Computed values

formula & space group & functional & result \\
\hline
Sc$_{6}$As$_{2}$PTe$_{3}$ & C2/m, No. 12 & r2SCAN & maximum ρλ over the transport axes 55.3 ×10⁻¹⁶ Ω m² \\
Ba$_{2}$Pd$_{2}$Au & C2/m, No. 12 & r2SCAN & maximum ρλ over the transport axes 78.6 ×10⁻¹⁶ Ω m² \\
Fe$_{2}$TiGe & P4/mmm, No. 123 & r2SCAN & maximum ρλ over the transport axes 14.8 ×10⁻¹⁶ Ω m²; spin polarization of the current 43 % \\
La$_{2}$Pd$_{3}$InSi$_{4}$ & P$\bar{4}$m2, No. 115 & r2SCAN & maximum ρλ over the transport axes 51.8 ×10⁻¹⁶ Ω m² \\
Sc$_{6}$Ir$_{2}$O & P2$_{1}$/c, No. 14 & r2SCAN & maximum ρλ over the transport axes 36.9 ×10⁻¹⁶ Ω m² \\
CrMo$_{2}$Te$_{6}$ & C2/m, No. 12 & r²SCAN+rVV10 & maximum ρλ over the transport axes 70.4 ×10⁻¹⁶ Ω m² \\
Ca2Ag2Au3 & C2/m & r2SCAN & maximum ρλ over the transport axes 24.6 ×10⁻¹⁶ Ω m² \\
LaCo$_{4}$Ga & P$\bar{6}$m2, No. 187 & r2SCAN & maximum ρλ over the transport axes 13.6 ×10⁻¹⁶ Ω m²; spin polarization of the current 33 % \\